[r2SCANh] rutile MgF2 (space group P42/mnm): unit-cell volume (Z = 2) = 64.56 Å³, volume per atom = 10.76 Å³
[r2SCAN+rVV10] Tl₂Zn₅Te₆ (space group Pm): unit-cell volume (Z = 1) = 381.6 Å³
[r2SCAN+D3(BJ)] PHF₂ (space group P2₁2₁2₁): unit-cell volume = 195.2 Å³, number of atoms in the cell = 16
[PBE] Sn₃Si (space group Cm): unit-cell volume (8 atoms) = 258.0 Å³
[r2SCAN+rVV10] RbTlSe (space group P2₁/m): unit-cell volume = 219.6 Å³, number of formula units Z = 2, volume per atom = 36.60 Å³
[PBEsol] InB₅Al₂N₈ (space group I4̄m2): unit-cell volume = 259.8 Å³, number of formula units Z = 2
[r²SCAN] CaCuRuSi₂ (space group I4̄m2): unit-cell volume = 163.2 Å³, number of formula units Z = 2, volume per atom = 16.32 Å³
[PBE] BaSrTi2O6 (space group Pmm2): unit-cell volume (10 atoms) = 128.3 Å³
[PET-OMAD-S+D3(BJ) (machine-learned potential)] Li₂Nb₂Se₃S (space group P3m1): unit-cell volume = 129.1 Å³, number of formula units Z = 1, volume per atom = 16.14 Å³
[r²SCAN] Na₄Ag₂AsP (space group Amm2): unit-cell volume = 353.1 Å³, number of atoms in the cell = 16
[PET-OMat-S (machine-learned potential)] CdHg₄Se₃STe (space group C222₁): unit-cell volume = 1240 Å³, number of atoms in the cell = 40, volume per atom = 30.99 Å³
[B3LYP] Ag2GeS3 (space group Cmc21): unit-cell volume = 578.2 Å³, number of atoms in the cell = 24
[PBEsol] TaMoPtNi (space group Pmmm): unit-cell volume (4 atoms) = 57.56 Å³
[r2SCAN+rVV10] 3R-zirconium dichloride: unit-cell volume (hexagonal axes) = 192.8 Å³, number of formula units Z = 3
[vdW-DF3-opt1] Pt2S2SeTe (space group Pm): unit-cell volume = 118.6 Å³, number of formula units Z = 1
[PET-OMat-S (machine-learned potential)] MgZnO₂ (space group Pmn2₁): unit-cell volume = 98.49 Å³, number of atoms in the cell = 8